First-principles data

orthorhombic Mg3BeS4 (space group Pmn21) by HSE06 → cell volume 325.9 Å³, number of formula units Z 2, volume per atom 20.37 Å³
tetragonal PuOI (space group P4/nmm) by rev-vdW-DF2 → cell volume 144.0 Å³, number of atoms in the cell 6
monoclinic GeSi3C3Sn (space group Pm) by CHGNet 0.3.0 (machine-learned potential) → cell volume 112.4 Å³, number of atoms in the cell 8
rhombohedral CdCoSe2 (space group R3m) by LDA → cell volume (hexagonal axes) 267.1 Å³, number of atoms in the cell 12
hexagonal Sc4GeN3 (space group P63/mmc) by r²SCAN → cell volume (Z = 2) 213.1 Å³, volume per atom 13.32 Å³
AuCo3In4 (space group P3m1) by PBEsol → cell volume (8 atoms) 140.2 Å³
tetragonal Ca3AsBrCl2 (space group P4/mmm) by PBEsol → cell volume 190.2 Å³, number of atoms in the cell 7
trigonal La2PI2 (space group P-3m1) by r2SCAN+rVV10 → cell volume 176.5 Å³, number of formula units Z 1
tetragonal barium zirconate (space group I4/mcm) by PBEsol → cell volume (20 atoms) 291.8 Å³, volume per atom 14.59 Å³
Li2SrSnTe2Se2 (space group Fmm2) by r2SCAN-L → cell volume (32 atoms) 925.5 Å³
orthorhombic mercury selenide (space group Pnma) by r2SCAN+rVV10 → cell volume 215.8 Å³, number of formula units Z 4
trigonal Hf4CN3 (space group P-3m1) by r2SCAN+SOC → cell volume 94.66 Å³, number of atoms in the cell 8
monoclinic Ti2Te (space group C2/m) by PET-OMat-S (machine-learned potential) → cell volume 496.7 Å³, number of atoms in the cell 24, volume per atom 20.70 Å³
trigonal InGa3Te2S2 (space group P3m1) by rVV10 → cell volume 224.6 Å³, number of formula units Z 1
MnPt2 (space group I41/amd) by r²SCAN → cell volume (24 atoms) 358.1 Å³
tetragonal silicon tetrabromide (space group I-42m) by PBEsol+D3 → cell volume 300.9 Å³, number of formula units Z 2, volume per atom 30.09 Å³
GeBr4 (space group I-43m) by r2SCAN+rVV10 → cell volume (Z = 2) 392.7 Å³
TaW2Cr2 (space group I4/mmm) by PBE → cell volume 148.5 Å³, number of atoms in the cell 10
trigonal V6AsN2 (space group P312) by LDA → cell volume (9 atoms) 105.8 Å³
Ta4C2SbP (space group P-6m2) by r²SCAN → cell volume 116.7 Å³, number of formula units Z 1
A15 Ta3Sb by PBE → cell volume 148.8 Å³, number of atoms in the cell 8
Y2PdPt5 (space group P4/mmm) by PBE → cell volume 140.2 Å³, number of formula units Z 1
tetragonal RbCd4Bi3 (space group P4/mmm) by PBEsol+D3(BJ) → cell volume (Z = 1) 237.0 Å³, volume per atom 29.62 Å³
orthorhombic Sr3Y2Si3 (space group Pnma) by r²SCAN → cell volume 945.0 Å³, number of atoms in the cell 32
tetragonal Ac2MgSb4 (space group I-4m2) by r2SCAN+rVV10 → cell volume 458.2 Å³, number of formula units Z 2
hexagonal NaMnHTe (space group P-6m2) by r2SCAN+rVV10 → cell volume 76.96 Å³, number of atoms in the cell 4
Ho2LuScS6 (space group R3) by r2SCAN+rVV10 → cell volume (hexagonal axes, Z = 3) 703.2 Å³
Sr2ZnWN4 (space group P21/m) by r²SCAN → cell volume 239.2 Å³, number of atoms in the cell 16
tetragonal V2Ir3Ga (space group P4/mmm) by vdW-DF2 → cell volume 90.75 Å³, number of atoms in the cell 6, volume per atom 15.12 Å³
Cu2Al9 (space group P21/c) by PET-OMat-S (machine-learned potential) → cell volume (22 atoms) 351.2 Å³
tetragonal Cd4SnSe5 (space group I4/mmm) by LDA → cell volume (20 atoms) 448.4 Å³
InScN2 (space group P4/mmm) by r2SCAN+rVV10 → cell volume 48.17 Å³, number of formula units Z 1